Q: What does r2SCAN, quasi-harmonic to first order, at constant pressure, with the electrons' part, if any give for Al1 O6 Sc1 Te1 (space group P312)?
A: The heat capacity at constant pressure at 300 K by r2SCAN is 157.5 J/(mol K).

Task: estimate the DFT-r2SCAN result for In1 La1 Mg1 Zn1 (space group F-43m).
Answer: energy above hull 85 meV/atom, cohesive energy 2.77 eV/atom, states at Fermi level 0.28 per eV per atom, unenhanced Sommerfeld coefficient 2.60 mJ/(mol K²) and density 5.81 g/cm³

Q: What does PBEsol+DMFT give for vanadium monosulfide (VS) (space group P-6m2)?
A: The electronic heat capacity coefficient γ is 5.546 mJ/(mol K²).

Q: What does DFT-r2SCAN give for Ga1 In1 Sn2 Sr3 (space group Imm2)?
A: The energy above hull is 21 meV/atom, the cohesive energy is 3.15 eV/atom, the states at Fermi level is 0.28 per eV per atom, the unenhanced Sommerfeld coefficient is 4.55 mJ/(mol K²), the density is 4.99 g/cm³ and the formation energy with spin-orbit coupling is -0.700 eV/atom.